r2SCAN meta-GGA run on AuPd2 in Immm, orthorhombic finished: n(Pd 4d) per atom summed over filled states = 9.3, band center ε_4d − EF of occupied Pd states = -2.13 eV, n(Au 5d) per atom summed over filled states = 9.7, band center ε_5d − EF of occupied Au states = -3.94 eV
r2SCAN+rVV10 run on Rb2NaGaBi2 in Ibam finished: n(Rb 4p) per atom summed over filled states = 6.0, barycentre of the filled part of the Rb 4p band referenced to the valence band edge Ev = -12.24 eV, n(Ga 4s) per atom summed over filled states = 1.2, barycentre of the filled part of the Ga 4s band referenced to the valence band edge Ev = -5.85 eV, n(Ga 4p) per atom summed over filled states = 1.9, n(Bi 6s) per atom summed over filled states = 1.7
r2SCAN+rVV10 run on BiHgCs2H in P2_1/m, monoclinic finished: n(Bi 6p) per atom summed over filled states = 4.4, barycentre of the filled part of the Bi 6p band referenced to the valence band edge Ev = -0.86 eV, n(H 1s) per atom summed over filled states = 1.5, barycentre of the filled part of the H 1s band referenced to the valence band edge Ev = -3.55 eV
r2SCAN+rVV10 run on C13H10CdFNO5 in P-1, triclinic finished: n(N 2p) per atom summed over filled states = 3.7, barycentre of the filled part of the N 2p band referenced to the valence band edge Ev = -4.33 eV, n(H 1s) per atom summed over filled states = 0.6, barycentre of the filled part of the H 1s band referenced to the valence band edge Ev = -5.71 eV, n(Cd 4d) per atom summed over filled states = 10, barycentre of the filled part of the Cd 4d band referenced to the valence band edge Ev = -6.09 eV
r2SCAN meta-GGA run on Li2LaAcF8 in I-4 finished: n(La 5d) per atom summed over filled states = 0.9, barycentre of the filled part of the La 5d band referenced to the valence band edge Ev = -1.72 eV, n(La 4f) per atom summed over filled states = 0.2, barycentre of the filled part of the La 4f band referenced to the valence band edge Ev = -0.99 eV, n(Ac 6d) per atom summed over filled states = 0.8, barycentre of the filled part of the Ac 6d band referenced to the valence band edge Ev = -1.68 eV
r2SCAN meta-GGA run on Bi2Pd9Sb in P4/mmm, tetragonal finished: n(Sb 5s) per atom summed over filled states = 1.6, band center ε_5s − EF of occupied Sb states = -10.19 eV, n(Sb 5p) per atom summed over filled states = 3.1, band center ε_5p − EF of occupied Sb states = -5.03 eV
r2SCAN meta-GGA run on PdGeSe in Pca21 finished: n(Pd 4d) per atom summed over filled states = 9.0, band center ε_4d − EF of occupied Pd states = -3.61 eV, n(Ge 4s) per atom summed over filled states = 1.5, band center ε_4s − EF of occupied Ge states = -8.20 eV, n(Ge 4p) per atom summed over filled states = 2.4, band center ε_4p − EF of occupied Ge states = -3.25 eV
r2SCAN meta-GGA run on SmCeN2 in R-3m, rhombohedral finished: n(Ce 5d) per atom summed over filled states = 1.6, band center ε_5d − EF of occupied Ce states = -2.97 eV, n(Ce 4f) per atom summed over filled states = 1.0, band center ε_4f − EF of occupied Ce states = -1.11 eV, n(Sm 5d) per atom summed over filled states = 1.5, band center ε_5d − EF of occupied Sm states = -2.76 eV